Formula & Space group & System & Method & Remark & Result \\
\hline
TiSnS₃ & Pnma, No. 62 & - & r²SCAN+rVV10 & - & bulk over shear modulus 1.57; longitudinal sound speed 4.04 km/s; transverse sound speed 2.37 km/s; mean sound speed 2.63 km/s; Debye temperature 281 K; minimum lattice thermal conductivity 0.63 W/(m K) \\
iridium diselenide (IrSe₂) & Pnma, No. 62 & - & r²SCAN & - & elastic constant (C44) 48.6 GPa; elastic constant (C55) 75.5 GPa; elastic constant (C66) 63.5 GPa \\
Ti₁₂Fe₃Co & C2/m, No. 12 & - & PBEsol & - & formation energy -0.21 eV/atom \\
V₄GaSi & P4/mmm, No. 123 & - & HSE06 & without LO-TO splitting & highest zone-center phonon 394 cm-1 \\
L12 Ni₃Ge & - & (111)-oriented surface & r²SCAN & - & adsorption energy of O by r2SCAN 0.17 eV; adsorption energy of N by r2SCAN 0.03 eV; adsorption energy of N less that of O by r2SCAN -0.144 eV \\
Ba₂Sr₂BiSbO & I4mm, No. 107 & - & r²SCAN+rVV10 & - & energy above hull 0.0 meV/atom; cohesive energy 4.19 eV/atom; density 5.69 g/cm³; formation energy with spin-orbit coupling -1.825 eV/atom \\
Zr₃CP & Cmcm, No. 63 & (100)-oriented surface, t_film = 3.4 Å & BLYP & - & density of states within about 0.2 eV of the Fermi level 1.072 states/eV per atom \\
silver aluminate (AgAlO₂) & R3m, No. 160 & - & r²SCAN & - & mean Bader basin volume (Ag) 15.8 Å³; mean Bader basin volume (Al) 3.2 Å³; mean Bader basin volume (O) 11.9 Å³ \\